DFT results

In<sub>2</sub>GaAlN<sub>4</sub> (No. 82) by SevenNet-l3i5 (machine-learned potential) -> conventional cell volume 214.8 Å³, number of atoms in the cell 16
CuAlTe2 (I-42d) by DFT (r2SCAN) -> conventional cell volume (Z = 4) 437.8 Å³, volume per atom 27.36 Å³
FeSi<sub>4</sub>As<sub>2</sub>P<sub>2</sub> (No. 1) by DFT (PBEsol) -> unit cell volume 149.1 Å³, number of atoms in the cell 9
CsZnBi (No. 187) by r²SCAN+rVV10 -> unit cell volume (3 atoms) 114.4 Å³
Ta<sub>4</sub>W<sub>5</sub> (No. 164) by DFT (r2SCAN) -> unit cell volume (9 atoms) 150.2 Å³, volume per atom 16.69 Å³
TaAuCuZn (No. 216) by rMS-RPBEl -> unit cell volume (Z = 4) 243.5 Å³
LaYPdZn (F-43m) by PET-MAD-S 1.6 (machine-learned potential) -> volume of the unit cell 375.9 Å³, number of formula units Z 4
ZrSn2S2Se4 (Cm) by rVV10 -> unit cell volume (Z = 2) 467.4 Å³
MnAl (Pmma) by DFT (PBEsol) -> unit cell volume 153.0 Å³, number of atoms in the cell 12
NiPdSn (I4/mmm) by DFT (LDA) -> unit cell volume (12 atoms) 184.4 Å³
Li<sub>3</sub>NdEr<sub>2</sub>Se<sub>6</sub> (No. 12) by DFT (r2SCAN) -> volume of the unit cell 562.3 Å³, number of formula units Z 2
Mn3P (I-4) by DFT (r2SCAN) -> conventional cell volume (Z = 8) 419.5 Å³
Tl<sub>2</sub>GdP<sub>2</sub>S<sub>7</sub> (No. 12) by r²SCAN+rVV10 -> unit cell volume (48 atoms) 1192 Å³
gallium monophosphide (GaP) (No. 187) by PET-MAD-S 1.6 (machine-learned potential) -> unit-cell volume 34.86 Å³, number of atoms in the cell 2
Cu<sub>3</sub>Zn<sub>2</sub>Pd (No. 164) by revPBE -> unit cell volume (6 atoms) 81.96 Å³
CuCd<sub>2</sub>(PO<sub>4</sub>)<sub>2</sub> (No. 2) by DFT (r2SCAN) -> volume of the unit cell (Z = 1) 164.3 Å³
Tl<sub>2</sub>BrF (No. 140) by r²SCAN+rVV10 -> volume of the conventional unit cell (16 atoms) 427.7 Å³
La<sub>3</sub>CuGe<sub>3</sub> (No. 44) by DFT (PBEsol) -> cell volume V (Z = 2) 336.0 Å³
C<sub>3</sub>H<sub>10</sub>I<sub>3</sub>NO<sub>3</sub>Pb (No. 5) by r²SCAN+rVV10 -> unit cell volume (84 atoms) 1275 Å³
HfRhCuAl (No. 216) by DFT (PBEsol) -> unit cell volume 239.4 Å³, number of atoms in the cell 16
Li<sub>2</sub>AgF<sub>6</sub> (No. 136) by DFT (PBEsol) -> unit-cell volume (Z = 2) 201.3 Å³, volume per atom 11.19 Å³
Ag<sub>3</sub>Cl<sub>2</sub>Br (No. 139) by DFT (PBE) -> volume of the unit cell (Z = 2) 276.5 Å³
Nb(BO<sub>3</sub>)(TeO<sub>3</sub>) (No. 143) by r²SCAN+rVV10 -> unit cell volume (9 atoms) 111.7 Å³
B<sub>2</sub>NSb (No. 187) by rVV10 -> unit cell volume 65.46 Å³, number of formula units Z 1, volume per atom 16.37 Å³